Computed values

* Ca2SnS4 in Pbam, no. 55: r2SCAN+rVV10, quasi-harmonic to first order αV/3 at 300 K (r2SCAN) 12.9 ppm/°C, mean linear CTE (300–1000 K, r2SCAN) 13.7 ppm/°C, thermodynamic Gruneisen parameter γth at T = 300 K from the r2SCAN meta-GGA 1.43, (∂P/∂T)_V at 300 K (r2SCAN) 2.40 MPa/K
* monoclinic AlNbO4 in C2/m: r2SCAN, quasi-harmonic to first order αV/3 at 300 K (r2SCAN) 3.4 ppm/°C, mean linear CTE (300–1000 K, r2SCAN) 4.8 ppm/°C, thermodynamic Gruneisen parameter γth at T = 300 K from the r2SCAN meta-GGA 0.78, (∂P/∂T)_V at 300 K (r2SCAN) 1.92 MPa/K, linear thermal expansion coefficient along the a axis at 300 K (r2SCAN) 3.1 ppm/°C, coefficient of thermal expansion αb in the b direction at 300 K calculated with r2SCAN 2.5 ppm/°C